Simulation summary

We ran r2SCAN+rVV10 on MnTl3Sb2Te6 (C2/m) and found that its energy above the ground-state hull is 10 meV per atom, its E_coh per atom is 2.89 eV per atom, its density of states at the Fermi level is 0.33 per eV per atom, its band value of the electronic specific heat coefficient is 9.4 mJ/(mol K²), its crystal density is 7.39 g/cm^3 and its ΔEf with SOC is -0.269 eV per atom.

When Zn2Pd8Mg (C2/m) is calculated with r²SCAN, the energy above the ground-state hull is 18 meV per atom, the E_coh per atom is 3.83 eV per atom, the density of states at the Fermi level is 0.45 per eV per atom, the band value of the electronic specific heat coefficient is 11.8 mJ/(mol K²) and the crystal density is 10.32 g/cm^3.